First-principles data

Q: What does DFT (PBEsol) give for PdS (space group P6₃/mmc)?
A: The volume of the conventional unit cell (Z = 2) is 62.90 Å³.

Q: What does MACE-MPA-0 (machine-learned potential) give for Au₂Ti (space group I4/mmm)?
A: The unit cell volume is 103.3 Å³ and the number of formula units Z is 2.

Task: estimate the DFT (PBEsol) result for ErGa (space group Cmcm).
Answer: cell volume (8 atoms) 188.8 Å³

Task: estimate the DFT (r2SCAN) result for Co₃Ni (space group Pm-3m).
Answer: cell volume 42.80 Å³ and number of atoms in the cell 4

Q: What does DFT (r2SCAN) give for CuGe₂HfPd (space group I-4m2)?
A: The unit cell volume (Z = 2) is 159.3 Å³.

Q: What does r2SCAN+rVV10 give for InO(OH) (space group P213)?
A: The unit cell volume (Z = 4) is 151.0 Å³.

Q: What does r2SCAN+rVV10 give for Ba2OTe (space group P4/nmm)?
A: The volume of the conventional unit cell (8 atoms) is 253.7 Å³.

Task: estimate the EAM (force field) result for CoMoNi (space group P3m1).
Answer: unit cell volume 39.13 Å³ and number of formula units Z 1

Q: What does DFT (PBEsol) give for PtSbTe (space group Pmn2₁)?
A: The volume of the unit cell (6 atoms) is 147.1 Å³.

Task: estimate the GFN1-xTB (tight binding) result for C₈Si₇Ta (space group R3m).
Answer: unit-cell volume (hexagonal axes) 557.0 Å³ and number of atoms in the cell 48

Task: estimate the rev-vdW-DF2 result for OSn (space group Pca2₁).
Answer: cell volume 155.9 Å³, number of atoms in the cell 8 and volume per atom 19.49 Å³

Task: estimate the DFT (PBEsol) result for GePt₂SnY₂ (space group P-4m2).
Answer: cell volume V 135.5 Å³, number of formula units Z 1 and volume per atom 22.58 Å³